r²SCAN gives Sb in dilute solid solution in Co₁₅B₁₆Sb (Cm) a heat of solution of the dopant of 6.34 eV, a heat of solution of the dopant at saturation of 6.34 eV and a change of volume by one atom of the dopant of 11.6 Å³.

r²SCAN predicts that Al in dilute solid solution in Ti₁₆AlSi₃₁ (C2) has a heat of solution of the dopant of 0.38 eV, a heat of solution of the dopant at saturation of 0.71 eV, a change of volume by one atom of the dopant of 3.6 Å³ and a binding energy of the dopant with a vacancy of 0.38 eV.